DFT results

crystal, symmetry, system, functional, result
Ir₇Al, Fm-3m, -, PBEsol, N(E) within ~0.2 eV of E_F 0.769 states/eV per atom; polycrystalline shear modulus in the Voigt-Reuss-Hill approximation 208.1 GPa; Young's modulus (Voigt–Reuss–Hill average) 521.3 GPa; elastic constant C11 553.0 GPa; elastic constant C12 249.6 GPa; elastic constant C44 257.3 GPa
PbSi₄C, Imm2, -, r2SCAN+SOC, N(E) within ~0.2 eV of E_F 0.253 states/eV per atom
Y₃PdNiCuAl₃, P-6, -, HSE06, N(E) within ~0.2 eV of E_F 0.575 states/eV per atom
B2 CoGa, Pm-3m, +6.75% shear deformation between [001] and [110], r2SCAN, N(E) within ~0.2 eV of E_F 0.616 states/eV per atom; average band velocity magnitude at E_F 2.624 10⁵ m/s; strain energy per atom 20.45 meV/atom; τ_shear 8.545 GPa
IrNi₂GaB, P4/mmm, -, HSE06, N(E) within ~0.2 eV of E_F 0.362 states/eV per atom
Rh₄Cu₂In₂BC, I4/mmm, +2.25% shear deformation between [110] and [001], r2SCAN, N(E) within ~0.2 eV of E_F 0.304 states/eV per atom; strain energy per atom 0.553 meV/atom; τ_shear 0.620 GPa
SrAuBi, P-6m2, "(11-20) face, t_film = 9.5 Å", HLE17, N(E) within ~0.2 eV of E_F 0.154 states/eV per atom
Ti₃CoPt₂Si₃, P3m1, under biaxial strain of +1% in the (0001) plane, PBEsol, N(E) within ~0.2 eV of E_F 0.578 states/eV per atom; strain energy per atom 1.924 meV/atom; ⟨σ_∥⟩ (tension positive) 1.997 GPa